melt-quenched amorphous Hf0.5Al0.25La0.25OxNy (N/(N+O) = 0.11)
functional: r²SCAN+rVV10
remark: a learned potential made the glass; this method failed its lab check; its conductivities tend to be low
harmonic (Allen-Feldman) thermal conductivity at 600 K: 0.909 W m-1 K-1

PbBiCu4FeS6 (No. 26)
functional: r2SCAN
ΔE_f: -0.42 eV/atom

Y3Zr3TaN8 (No. 166)
functional: r2SCAN
optical dielectric constant (real part, 633 nm): 2.1
imaginary permittivity ε″ at 633 nm: 1.0

Fe5Ga (No. 12), (100) surface plane, 3.4 Å thick layer
functional: r2SCAN
WF: 3.85 eV

Y5As4Se (No. 71)
functional: r2SCAN
volume-normalised absorption cross-section of a small spherical particle in water over 400–700 nm: 9.7 μm²/μm³
volume-normalised absorption cross-section of a small spherical particle in water over 700–1350 nm: 9.5 μm²/μm³

Cu2InSe3 (No. 9)
functional: r2SCAN
worst-axis resistivity scaling figure of merit ρ_0 × λ: 34.8 ×10⁻¹⁶ Ω m²

melt-quenched amorphous Hf0.76Al0.19Nb0.05O1.93
functional: r²SCAN+rVV10
remark: a learned potential made the glass; this method failed its lab check; its conductivities tend to be low
harmonic (Allen-Feldman) thermal conductivity at 600 K: 1.01 W m-1 K-1

Pb2FeNbO6 (No. 123)
functional: PBEsol
remark: doubtful
cell volume per atom: 12.4 A^3/atom

Zn2Ga2Sn2Sb5As (No. 5)
functional: PBEsol
min. optical phonon freq. at Γ (imag. as negative): 38.92 cm-1

Mn5Pt (No. 65)
functional: PBEsol
remark: doubtful
longitudinal sound velocity v_l (polycrystalline): 5.713 km/s
transverse sound velocity v_t of the polycrystalline aggregate: 3.482 km/s
Θ_D (elastic): 503.4 K

Cs4Te3O9 (C2), (11-2) surface
functional: r2SCAN
E_surf: 0.15 J m-2

AuBiSb (No. 198)
functional: r²SCAN+rVV10
zz component of the Bi electric-field-gradient tensor in its principal axis system: -5.11 ×10²¹ V/m²
EFG asymmetry parameter η at the Bi site: 0.00
magnitude of the Bi quadrupole coupling constant: 52.1 MHz
highest zero-field quadrupole resonance frequency of the Bi nuclei: 8.69 MHz
zz component of the Sb electric-field-gradient tensor in its principal axis system: -3.98 ×10²¹ V/m²
EFG asymmetry parameter η at the Sb site: 0.00

Ba3SiO5 (tribarium silicate) (No. 215)
functional: r²SCAN shifted to the HSE06 gap
refractive index in the long-wavelength limit: 1.79
ion-clamped dielectric constant: 3.21
RI at 589 nm: 1.82
constringence: 43
direct absorption onset at α = 1 μm⁻¹: 5.02 eV
calculated energy difference ΔE (absorption onset minus band gap): 0.60 eV

ScZr2Au (P4mm)
functional: r2SCAN
density of states at the Fermi level: 0.70 per eV per atom

beta-YPS (No. 12), n-type conduction
functional: r²SCAN + SOC
maximum power factor divided by relaxation time at 300 K: 3.1 ×10¹⁰ W/(m K² s)
maximum power factor divided by relaxation time at 600 K: 9.8 ×10¹⁰ W/(m K² s)
maximum power factor divided by relaxation time at 900 K: 18 ×10¹⁰ W/(m K² s)

MgIn4SnSe8 (No. 160)
functional: r²SCAN+rVV10
volume-normalised absorption cross-section of a small spherical particle in water over 400–700 nm: 4.7 μm²/μm³
volume-normalised absorption cross-section of a small spherical particle in water over 700–1350 nm: 2.4 μm²/μm³

Sr6YAl(BO3)6 (No. 148), beryllium on the boron site
functional: r²SCAN with HSE06 band edges
zero-phonon energy for electron capture at a centre of charge 0: 5.43 eV
d_FC (electron capture, initial charge state 0): 1.27 eV
average phonon energy for electron capture in charge state 0: 67 meV
Huang–Rhys factor S (lower bound, electron capture, q = 0): 19.0
classical electron capture barrier ΔE_b (initial charge 0): 3.42 eV
peak emission energy E_em for electron capture at charge 0 (if radiative): 4.16 eV

AlGaN2 (000-1)/VPt interface
functional: r2SCAN
interfacial energy per unit area (γ_int): 0.98 J m-2

SrFe3O(PO4)3 (No. 11), at a temperature of 600 K
functional: r²SCAN+U
50% thermal conductivity accumulation frequency: 59 cm-1
90% thermal conductivity accumulation frequency: 266 cm-1

tetragonal double perovskite barium holmium tantalate
functional: r2SCAN
ΔE_f: -3.50 eV/atom

Pt2Mo-type VNi2 (Immm)
functional: r2SCAN
percent change in lattice parameter a per 1% change in volume: 0.39
percent change in lattice parameter b per 1% change in volume: 0.26
percentage change in lattice constant c for a volume change of 1%: 0.35

Mg2ZnO3 (No. 36), n-type conduction
functional: HSE06 + SOC
thermopower S with 1e+18 carriers/cm³ at 900 K: -500 μV K⁻¹
thermopower S with 1e+19 carriers/cm³ at 900 K: -304 μV K⁻¹
thermopower S with 1e+20 carriers/cm³ at 900 K: -130 μV K⁻¹

TmCrTeO6 (No. 163), at a temperature of 600 K
functional: r²SCAN+U
median heat-carrier MFP: 30 nm
median speed of heat-carrying phonons: 3.0 km/s
median relaxation time τ of the heat carriers: 8.9 ps

Sc2CCl2 (P-3m1)
functional: r²SCAN+rVV10
layer exfoliation energy: 15.5 meV/Å^2
E_exf: 32 meV/atom
depth of the monolayer valence band maximum below the vacuum level: 6.15 eV
monolayer electron affinity: 5.00 eV